Simulation summary

With DFT-r2SCAN, we obtain for W3Cu on top of ZrO2 (remark: a learned potential made the glass) a Φ_m of the separated electrode of 4.241 eV and an unrelaxed work of adhesion of 2.563 J m⁻².
Calculations on SnTa on amorphous HfO2 with DFT-r2SCAN (remark: a learned potential made the glass) yield a Φ_m of the separated electrode of 4.444 eV and an unrelaxed work of adhesion of 0.516 J m⁻².
Calculations on crystalline W3TaN4 on top of HfO2, interfacial oxygen 2 nm⁻² with DFT-r2SCAN (remark: a learned potential made the glass) yield a Φ_m of the separated electrode of 5.544 eV and an unrelaxed work of adhesion of 2.060 J m⁻².
With DFT-r2SCAN, we obtain for crystalline Mo3AlC4 on top of ZrO2, interfacial oxygen 4.5 nm⁻² (remark: a learned potential made the glass) a Φ_m of the separated electrode of 5.345 eV.
Calculations on crystalline Au on top of Al2O3 with DFT-r2SCAN (remark: a learned potential made the glass) yield a Φ_m of the separated electrode of 5.268 eV and an unrelaxed work of adhesion of 0.455 J m⁻².